{"formula": "melt-quenched amorphous Hf0.51Ba0.28Ti0.21O1.72", "xc": "r²SCAN+rVV10", "remark": "a learned potential made the glass", "density ρ [g/cm^3]": 6.87}
{"formula": "amorphous Al45Si28Sr27 oxide", "xc": "r²SCAN+rVV10", "remark": "a learned potential made the glass", "density ρ [g/cm^3]": 3.24}
{"formula": "NbO6Ti2", "sg": "C2", "xc": "DFT (r2SCAN)", "density ρ [g/cm^3]": 4.87, "atomization energy per atom [eV atom⁻¹]": 6.74}
{"formula": "melt-quenched amorphous SiHfAlOxNy (Si:Hf:Al = 50:27:23, O:N = 50:50)", "xc": "r²SCAN+rVV10", "remark": "a learned potential made the glass", "density ρ [g/cm^3]": 5.01}
{"formula": "As3GeTc4", "sg": "R3", "case": "spin polarisation off", "xc": "DFT (r2SCAN)", "density ρ [g/cm^3]": 9.51, "atomization energy per atom [eV atom⁻¹]": 4.87, "Fermi-level density of states [per eV per atom]": 0.762}
{"formula": "MoB3 (molybdenum triboride)", "sg": "R-3m", "xc": "DFT (r2SCAN)", "density ρ [g/cm^3]": 5.83, "decomposition energy (negative if stable) [meV/atom]": 2, "atomization energy per atom [eV atom⁻¹]": 6.39, "Fermi-level density of states [per eV per atom]": 0.11}
{"formula": "melt-quenched amorphous Na2O–SiO2 (33.9 mol% Na2O, 66.1 mol% SiO2)", "xc": "r²SCAN+rVV10", "remark": "a learned potential made the glass", "density ρ [g/cm^3]": 2.41}
{"formula": "Ta2Nb3C4", "sg": "C2/m", "xc": "DFT (r2SCAN)", "density ρ [g/cm^3]": 10.38, "decomposition energy (negative if stable) [meV/atom]": 35, "atomization energy per atom [eV atom⁻¹]": 7.94, "Fermi-level density of states [per eV per atom]": 0.28}
{"formula": "amorphous Si87Ti8Ta5 oxynitride with 6% N", "xc": "a learned potential", "density ρ [g/cm^3]": 2.547, "atomic number density [atoms/nm³]": 66.448, "average coordination number of the cations": 4.059}
{"formula": "Al8Ta3Ti", "sg": "P4/mmm", "xc": "DFT (r2SCAN)", "density ρ [g/cm^3]": 7.03, "decomposition energy (negative if stable) [meV/atom]": 37, "atomization energy per atom [eV atom⁻¹]": 5.12, "Fermi-level density of states [per eV per atom]": 0.23}
{"formula": "Cd2Ga3P3Se2", "sg": "P21", "xc": "r²SCAN+rVV10", "density ρ [g/cm^3]": 4.94, "decomposition energy (negative if stable) [meV/atom]": 56, "atomization energy per atom [eV atom⁻¹]": 3.32}
{"formula": "melt-quenched amorphous As–S (50 at.% As and 50 at.% S)", "xc": "r²SCAN+rVV10", "remark": "a learned potential made the glass", "density ρ [g/cm^3]": 3.374, "Young's modulus [GPa]": 15.508, "average coordination number": 2.500, "mean nearest-neighbour bond distance [Å]": 2.325, "formation energy per atom [eV atom⁻¹]": -0.038}